Formula, Symmetry, Method, Result
Nb5Pd4P4, I4/m, r2SCAN, electron-phonon coupling parameter λep 0.43; percentage of the electron-phonon coupling constant λ from the three lowest branches 16 %; superconducting transition temperature 0.51 K; anisotropic Tc 0.60 K; McMillan Tc 0.59 K; Tc (Allen-Dynes) 0.60 K
Ba2PdPtIn4, Amm2, PBEsol + spin-orbit coupling, electron-phonon coupling parameter λep 0.33; percentage of the electron-phonon coupling constant λ from the three lowest branches 28 %; superconducting transition temperature 0.00 K; anisotropic Tc 0.00 K; Sommerfeld constant γ including the electron-phonon factor (1 + λ) 9.9 mJ/(K² mol of formula units); density of states at the Fermi level for both spins 0.39 per eV per atom
HgSb2, "P-3m1, trigonal", r2SCAN, electron-phonon coupling parameter λep 0.78; percentage of the electron-phonon coupling constant λ from the three lowest branches 56 %; superconducting transition temperature 2.4 K; anisotropic Tc 2.4 K; McMillan Tc 2.6 K; Tc (Allen-Dynes) 2.7 K
Rh2SrAs2, "P21/c, monoclinic", PBEsol, electron-phonon coupling parameter λep 0.31; percentage of the electron-phonon coupling constant λ from the three lowest branches 13 %; superconducting transition temperature 0.00 K; anisotropic Tc 0.00 K; Sommerfeld constant γ including the electron-phonon factor (1 + λ) 4.9 mJ/(K² mol of formula units); density of states at the Fermi level for both spins 0.31 per eV per atom
B2 AgMg, "Pm-3m, cubic", r2SCAN, electron-phonon coupling parameter λep 0.24; percentage of the electron-phonon coupling constant λ from the three lowest branches 67 %; superconducting transition temperature 0.00 K; anisotropic Tc 0.00 K; Sommerfeld constant γ including the electron-phonon factor (1 + λ) 1.6 mJ/(K² mol of formula units); density of states at the Fermi level for both spins 0.27 per eV per atom
Pt5Ca, "P6/mmm, hexagonal", r2SCAN, electron-phonon coupling parameter λep 0.36; percentage of the electron-phonon coupling constant λ from the three lowest branches 36 %; superconducting transition temperature 0.00 K; anisotropic Tc 0.15 K; Sommerfeld constant γ including the electron-phonon factor (1 + λ) 9.7 mJ/(K² mol of formula units); density of states at the Fermi level for both spins 0.50 per eV per atom
Sc4Se3S2, "C2/m, monoclinic", r2SCAN, electron-phonon coupling parameter λep 0.39; percentage of the electron-phonon coupling constant λ from the three lowest branches 13 %; superconducting transition temperature 0.27 K; anisotropic Tc 0.38 K; McMillan Tc 0.31 K; Tc (Allen-Dynes) 0.31 K
Ta4NbW, P4/mmm, PBEsol + spin-orbit coupling, electron-phonon coupling parameter λep 0.68; percentage of the electron-phonon coupling constant λ from the three lowest branches 27 %; superconducting transition temperature 3.8 K; anisotropic Tc 3.9 K; McMillan Tc 4.1 K; Tc (Allen-Dynes) 4.2 K